Calculations on orthorhombic Mo<sub>2</sub>NbW (Cmmm) with GGA-PBEsol yield a lowest optical phonon at the zone centre (negative if imaginary) of 97.94 cm⁻¹, a mean linear thermal expansion coefficient at 300 K of 4.891 10⁻⁶/K, a mean Grüneisen parameter at 300 K of 1.581, a heat capacity at constant pressure at 300 K of 95.00 J/(mol K) and an entropy at 298.15 K of 118.28 J/(mol K).

With PET-OMAD-S (machine-learned potential), we obtain for monoclinic AsNbP (Cm) a mean linear thermal expansion coefficient at 300 K of 6.630 10⁻⁶/K, a mean Grüneisen parameter at 300 K of 1.181, a heat capacity at constant pressure at 300 K of 68.04 J/(mol K) and an entropy at 298.15 K of 78.30 J/(mol K).